Calculated properties

Within r²SCAN+SOC, Si3C in Imm2 is found to have a cell volume of 239.5 Å³ and a number of atoms in the cell of 16.
MnFeGa in Pnma was studied in r2SCAN, where its cell volume equals 158.4 Å³ and its number of formula units Z equals 4.
Within r2SCAN, ZnAl2Se2S2 in C2 is found to have a cell volume of 315.4 Å³ and a number of atoms in the cell of 14.
Li2Ni5MnO8 in P4122 was studied in r²SCANh, where its cell volume (64 atoms) equals 561.3 Å³.